According to HSE06, K1 O2 Sc1 (P63/mmc, hexagonal) has a net moment of 0.00 μB/formula unit.
At the HSE06+D3 level, thallium indium diselenide (I4/mcm, tetragonal) shows a net moment of 0.00 μB per formula unit.
At the r²SCAN+rVV10 level, B2 C6 Ca1 (Cmmm, orthorhombic) shows a magnetic moment per formula unit of 0.00 μB.
At the r2SCAN level, ScPt2 (Fd-3m) shows a magnetic moment per formula unit of 0.00 μB.
At the LDA level, MgMn6Sn6 (P6/mmm) (remark: other calculations of this phase find no net moment) shows a magnetic moment per formula unit of 13.21 μB.
At the HSE06 level, cubic PbVO3 (Pm-3m, cubic) shows a net moment of 1.00 μB/formula unit.
According to WC, hexagonal Laves phase Mn2Co3Ge (P63/mmc) has a total spin moment of 11.32 μB per formula unit.
According to BLYP, crednerite CuMnO2 (remark: in its own antiferromagnetic order) has a magnetic moment per formula unit of 0.00 μB.